Computed values

| Compound | Space group | Functional | Volume per atom [Å^3/atom] |
|---|---|---|---|
| NbWV4 | F-43m | PBEsol | 14 |
| Ag2F3 | P4/mmm | PET-MAD-S 1.6 (machine-learned potential) | 17 |